Q: What does DFT-r2SCAN give for Th4P3N2 (space group C2/m)?
A: The mean Bader basin volume (Th) is 21.4 Å³, the mean Bader basin volume (P) is 29.0 Å³ and the mean Bader basin volume (N) is 14.1 Å³.

Task: estimate the DFT-r2SCAN result for Y8As4PS3 (space group R-3m).
Answer: interband ε2 (0.5 eV) 2.5, interband ε2 (0.75 eV) 0.99, interband ε2 (1 eV) 0.54, interband ε2 (1.25 eV) 0.37, interband ε2 (1.5 eV) 0.33 and interband ε2 (2 eV) 2.9